We ran r²SCANh on Ca24PdSn3O30(O2) (P4mm) and found that its unit cell volume (60 atoms) is 859.2 Å³. We ran SevenNet-l3i5 (machine-learned potential) on LaYAl2O6 (I-42m) and found that its unit cell volume is 215.5 Å³ and its number of formula units Z is 2. We ran r²SCAN+rVV10 on Zr5Sn2Te2S10 (Cm) and found that its unit cell volume (38 atoms) is 973.9 Å³. When molybdenum trioxide (MoO3) (C2) is calculated with r²SCAN+U, the unit-cell volume (Z = 12) is 659.0 Å³ and the volume per atom is 13.73 Å³. We ran SevenNet-0 (machine-learned potential) on NaOsF6 (R-3) and found that its unit cell volume (hexagonal axes) is 345.7 Å³ and its number of atoms in the cell is 24. When Sc4Zr2N3S3 (C2/c) is calculated with r2SCAN, the cell volume V (Z = 4) is 697.4 Å³. We ran revTPSS on magnesium oxide (MgO) and found that its unit-cell volume is 75.44 Å³ and its number of formula units Z is 4. We ran r2SCAN on Zn2ScNO2 (Cmc21) and found that its cell volume V is 297.7 Å³, its number of formula units Z is 4 and its volume per atom is 12.40 Å³. We ran r²SCANh on Be8Ge7SiAs4P12 (P1) and found that its cell volume V is 570.2 Å³, its number of formula units Z is 1 and its volume per atom is 17.82 Å³. When Tb2(O2)3 (R-3c) is calculated with r2SCAN, the conventional cell volume (hexagonal axes, Z = 6) is 559.2 Å³. We ran PBEsol on ordered Ta2W0.5Mo0.5 (Amm2) and found that its unit cell volume (12 atoms) is 201.9 Å³. When HfMnIrRh (F-43m) is calculated with r2SCAN, the unit cell volume is 251.9 Å³ and the number of atoms in the cell is 16.